## hexagonal FeN3O3Cl [P63mc]
r2SCAN+U+rVV10 results
total spin moment: 0.00 μB/formula unit

## GeCrTe3 [R-3]
r2SCAN+rVV10 results
total spin moment: 3.0 μB/formula unit

## monoclinic Na2TcCl2F4 [C2/m]
DFT (r2SCAN) results
total spin moment: 3.00 μB/formula unit

## monoclinic RbSH [P21/m]
r2SCAN+rVV10 results
total spin moment: 0.00 μB/formula unit

## YCo2As2 [I4/mmm]
DFT (r2SCAN) results
total spin moment: 1.71 μB/formula unit

## trigonal RbNiSbF6 [P3]
r2SCAN+rVV10 results
remark: doubtful: it relaxed to a cell whose proportions differ from the given one's by over 8%
total spin moment: 2.00 μB/formula unit

## Li5Pt2 [P4/mbm]
DFT (LDA) results
total spin moment: 0.00 μB/formula unit

## M'-type TbTaO4
hybrid DFT (HSE06) results
remark: 4f moments left out
total spin moment: 0.00 μB/formula unit

## tetragonal lanthanum tin phosphide La8Sn5P [I-4]
DFT (r2SCAN) results
total spin moment: 0.00 μB/formula unit

## rhombohedral MgCd3(CO3)4 [R-3]
r2SCAN+rVV10 results
total spin moment: 0.00 μB/formula unit

## Ag3Cu2PuO6 [C2/m]
r2SCAN+U results
total spin moment: 0.00 μB/formula unit

## hexagonal manganese rhenium iodide MnReI6 [P-62m]
r2SCAN+U+rVV10 results
total spin moment: 0.00 μB/formula unit

## monoclinic VP2O7 [P21]
r2SCAN+U results
remark: the magnetic order is undecided
total spin moment: 1.0 μB/formula unit

## hexagonal intermetallic V2OsBe3 [P63/mmc]
DFT (r2SCAN) results
total spin moment: 0.00 μB/formula unit

## triclinic strontium rhodium fluoride SrRhF7 [P-1]
DFT (r2SCAN) results
remark: the magnetic order is undecided
total spin moment: 2.00 μB/formula unit

## Sr3In3Ga2 [Cmcm]
DFT (r2SCAN) results
total spin moment: 0.00 μB/formula unit

## monoclinic indium bismuth telluride In3BiTe [P21/m]
r2SCAN+rVV10 results
total spin moment: 0.00 μB/formula unit

## MnRh2O4 [Fd-3m]
r2SCAN+U+rVV10 results
total spin moment: 0.00 μB/formula unit

## ScZrCoZn [P4mm]
DFT-PBEsol results
total spin moment: 0.49 μB/formula unit

## monoclinic intermetallic Gd4Ni2Sn5 [C2/m]
PBE+U results
remark: another spin order may be lower
total spin moment: 28.84 μB/formula unit

## orthorhombic BaSrTiSnO6 [Pmm2]
r2SCAN+rVV10 results
total spin moment: 0.00 μB/formula unit

## AlB2-type CrB2
BEEF-vdW results
remark: in its own antiferromagnetic order
total spin moment: 0.00 μB/formula unit

## tetragonal Na2MnGe2Se6 [I4/mcm]
DFT-PBEsol results
remark: in its own antiferromagnetic order
total spin moment: 0.00 μB/formula unit

## rhombohedral magnesium chloride MgCl2 [R-3m]
DFT-PBE results
total spin moment: 0.00 μB/formula unit